DFT results

formula  space group  theory  result
Na1 Nb1 Se2  P6$_3$/mmc  r²SCAN  unit cell volume 163.9 Å³; number of formula units Z 2; volume per atom 20.49 Å³
ilmenite-type ZnSnO3  R-3  r²SCAN  unit cell volume (hexagonal axes, 30 atoms) 343.7 Å³
La2 Ni1 Zn3  Pmm2  optB88-vdW  volume of the unit cell (Z = 1) 127.8 Å³; volume per atom 21.29 Å³
Si4 Ta1 Ti1  P2/c  HSE  conventional cell volume (12 atoms) 169.6 Å³
Ag1 O2 P1 S2 Zn1  C2  HSE  unit cell volume 256.5 Å³; number of atoms in the cell 14
Ge1 Ir2 Si1 Ti2  Pmn2$_1$  HSE  cell volume 176.3 Å³; number of formula units Z 2
Lu1 S2 Tl1  R$\bar{3}$m  GGA-PBE  unit-cell volume (hexagonal axes, Z = 3) 305.7 Å³; volume per atom 25.47 Å³
MgZn2O3  P-3m1  GGA-PBEsol  unit cell volume (Z = 2) 115.4 Å³
Ag2 Bi2 O3 S1  Imm2  MACE-MPA-0+D3(BJ) (machine-learned potential)  volume of the unit cell 290.2 Å³; number of formula units Z 2
La3 Li1 Mn1 O7  P2$_1$/m  r²SCAN  volume of the conventional unit cell (24 atoms) 297.1 Å³
ordered Mg$_{0.25}$Zn$_{0.75}$Te  Pm  r²SCAN  volume of the conventional unit cell 239.0 Å³; number of atoms in the cell 8
Ca1 Sb3 Ti1  Pbcm  r2SCAN+rVV10  cell volume V 514.4 Å³; number of atoms in the cell 20